Calculated properties

Formula, Symmetry, Theory, Remark, Result
K2AgCrF6, Fm-3m, DFT (PBE), other calculations of this phase find no net moment, net moment 3.0 μB/formula unit
rhombohedral Sb2Te3, R-3m, rev-vdW-DF2, -, total magnetic moment 0.00 μB per formula unit